Simulation summary

Compound; Space group; Case; Method; Remark; Result
InCu2Au3; P-6m2; -; GGA-PBEsol; -; V/N 16 Å³/atom
Nb2MnMg2O8; C2/c; -; r²SCAN+U; -; "elastic constant C11 223 GPa; elastic constant C12 95.9 GPa; elastic constant C13 97.2 GPa; elastic constant C22 228 GPa; elastic constant C23 98.9 GPa; elastic constant C33 264 GPa"
GaInAg2Pt4; P4/mmm; biaxial ε∥ = +2%, (001) plane; GGA-PBEsol; -; V/N 16 Å³/atom
calcite-type indium borate; -; C-for-O substitution; r²SCAN with HSE06 band edges; further charges may be stable; "zero-phonon line energy E_ZPL for capture of an electron by the defect with charge +2 2.63 eV; classical electron capture barrier ΔEb (initial charge +2) 0.00 eV"
GaNb2Ti; P4/mmm; -; AM05; doubtful; average band velocity magnitude at EF 2.791 10⁵ m/s
RuxGe1−xO2 (x = 0.25); P42/mnm; random mixed crystal; r²SCAN; -; V/N 10 Å³/atom
BiRbCl4; C2/c; -; r²SCAN+rVV10; -; formation enthalpy -1.6 eV atom⁻¹
Sn3O4 (tritin tetroxide); Pbam; free carriers (electrons); r²SCAN + SOC; -; "maximum power factor per unit relaxation time (PF/τ) at 300 K 25 ×10¹⁰ W/(m K² s); maximum power factor per unit relaxation time (PF/τ) at 600 K 53 ×10¹⁰ W/(m K² s); maximum power factor per unit relaxation time (PF/τ) at 900 K 77 ×10¹⁰ W/(m K² s)"
Na4GeO3; Cc; -; r²SCAN shifted to the HSE06 gap; -; "direct absorption onset at α = 1 μm⁻¹ 3.31 eV; calculated onset energy in excess of the band gap Eg 0.55 eV; direct absorption onset at α = 10 μm⁻¹ 3.38 eV; direct contribution to the absorption coefficient at 589 nm 0.00 per μm; ideal solar cell efficiency for a 0.5 μm thick absorber with direct absorption only 2.8 %"
apatite-type Mn3Ba5O12Cl; -; -; r²SCAN+U; -; bulk modulus B0 62 GPa
molybdenite (molybdenum disulphide); P63/mmc; H interstitial neighboring a Se-for-S substitution; HSE; -; "binding energy Eb (energy released on pairing) for (Se_S–H_i) (q = +1) from Se_S (q = 0) + H_i (q = +1) 0.07 eV; binding energy Eb (energy released on pairing) for (Se_S–H_i) (q = 0) from Se_S (q = 0) + H_i (q = 0) 0.00 eV; binding energy Eb (energy released on pairing) for (Se_S–H_i) (q = -1) from Se_S (q = 0) + H_i (q = -1) 0.03 eV"
Mn4SnS8; R-3m; -; r²SCAN; -; net μ_spin (SOC) 14.10 μB per formula unit